At the mBEEF level, K2AcSbS4 (P2/m) shows a unit-cell volume (8 atoms) of 230.5 Å³. According to DFT-r2SCAN, Mn2FeSe4 (Fd-3m) has a unit-cell volume of 1190 Å³ and a number of atoms in the cell of 56. At the PET-OMat-S (machine-learned potential) level, Sn2Si3 (C2/m) shows a unit-cell volume (20 atoms) of 517.1 Å³. At the MACE-MPA-0 (machine-learned potential) level, Sn3Pb4Si3 (Cm) shows a unit-cell volume of 647.5 Å³ and a number of formula units Z of 2. According to DFT-PBEsol, SnSi7C2 (Cm) has a unit-cell volume of 336.9 Å³, a number of formula units Z of 2 and a volume per atom of 16.85 Å³. According to r²SCAN+rVV10, BiAsO4 (C2/c) has a unit-cell volume of 268.8 Å³ and a number of atoms in the cell of 24. According to BEEF-vdW, BaAg2VS4 (I222) has a unit-cell volume of 394.8 Å³ and a number of atoms in the cell of 16. According to PET-OMAD-S (machine-learned potential), Sr (Fm-3m) has a unit-cell volume of 207.9 Å³, a number of atoms in the cell of 4 and a volume per atom of 51.97 Å³. At the DFT-r2SCAN level, HfZr4C4 (C2/m) shows a unit-cell volume of 259.9 Å³, a number of atoms in the cell of 18 and a volume per atom of 14.44 Å³. According to DFT-PBE, HgRuP2 (R3m) has a unit-cell volume (hexagonal axes, Z = 3) of 255.0 Å³. According to MS2, Ti2NbCu6 (P6/mmm) has a unit-cell volume (Z = 1) of 117.5 Å³. At the DFT-r2SCAN level, Rb2KTlF4 (P2/m) shows a unit-cell volume (8 atoms) of 170.3 Å³. According to MACE-MPA-0 (machine-learned potential), Ti3MoFe2 (P4/mmm) has a unit-cell volume of 84.03 Å³, a number of formula units Z of 1 and a volume per atom of 14.00 Å³. At the DFT-r2SCAN level, WNbAl10 (P312) shows a unit-cell volume (12 atoms) of 186.5 Å³. According to DFT-r2SCAN, M'-type DyTaO4 has a unit-cell volume of 146.5 Å³ and a number of atoms in the cell of 12. According to EAM (force field), FeCo3PdNi3 (P-4m2) has a unit-cell volume of 93.24 Å³ and a number of formula units Z of 1. According to DFT-r2SCAN, BaCaZr2O6 (R32) has a unit-cell volume (hexagonal axes) of 420.9 Å³, a number of atoms in the cell of 30 and a volume per atom of 14.03 Å³. According to DFT-r2SCAN, CdZnSi2P4 (I-4) has a unit-cell volume (16 atoms) of 321.1 Å³. At the DFT-r2SCAN level, LaMgPbSb (P4/nmm) shows a unit-cell volume (8 atoms) of 230.6 Å³ and a volume per atom of 28.83 Å³. At the DFT (LDA) level, vysotskite (PdS) (P42/m) shows a unit-cell volume (Z = 8) of 263.4 Å³ and a volume per atom of 16.46 Å³. At the MACE-MPA-0 (machine-learned potential) level, MoPb2 (P6422) shows a unit-cell volume (9 atoms) of 203.0 Å³. According to DFT-PBE, V2FeNi3Ga2 (Pn-3m) has a unit-cell volume of 194.6 Å³ and a number of atoms in the cell of 16. At the MACE-MPA-0 (machine-learned potential) level, Ba4Zr2HfTiO12 (I4mm) shows a unit-cell volume of 589.8 Å³ and a number of atoms in the cell of 40. According to DFT-PBEsol, Ti3NbRu3Co (P4mm) has a unit-cell volume (Z = 1) of 113.0 Å³ and a volume per atom of 14.13 Å³.